HSEsol predicts that BaHfTe3 (space group P6_3/mmc) has a conventional cell volume (Z = 2) of 336.7 Å³ and a volume per atom of 33.67 Å³.

MACE-MPA-0 (machine-learned potential) gives Zn2TeS (space group P-4m2) a conventional cell volume (4 atoms) of 99.46 Å³.

SCAN gives Li2TiF6 (space group Fm-3m) a conventional cell volume of 435.4 Å³, a number of atoms in the cell of 36 and a volume per atom of 12.09 Å³.

PET-OMat-S (machine-learned potential) gives VWMoGe6 (space group Fmm2) a conventional cell volume of 549.9 Å³, a number of atoms in the cell of 36 and a volume per atom of 15.28 Å³.

SevenNet-l3i5+D3(BJ) (machine-learned potential) predicts that SnGeBi4Te8 (space group Cm) has a conventional cell volume of 905.2 Å³, a number of formula units Z of 2 and a volume per atom of 32.33 Å³.

rev-vdW-DF2 gives cyclohexaselenium (Se) a conventional cell volume (hexagonal axes, 18 atoms) of 467.0 Å³.

PBEsol predicts that LaScO3 (space group P3m1) has a conventional cell volume (5 atoms) of 67.86 Å³.

r2SCAN gives Ni4PtGa3 (space group Pmma) a conventional cell volume of 196.2 Å³ and a number of atoms in the cell of 16.

r2SCAN predicts that CuBe2GaS4 (space group I-42m) has a conventional cell volume of 262.9 Å³ and a number of formula units Z of 2.

PW91 predicts that ScAlO3 (space group R3c) has a conventional cell volume (hexagonal axes) of 301.5 Å³ and a number of atoms in the cell of 30.

r2SCAN predicts that FeNiPt2 (space group Cmmm) has a conventional cell volume (8 atoms) of 108.3 Å³.

r2SCAN predicts that GdCoSnH2 (space group P6_3/mmc) has a conventional cell volume (Z = 2) of 134.5 Å³ and a volume per atom of 13.45 Å³.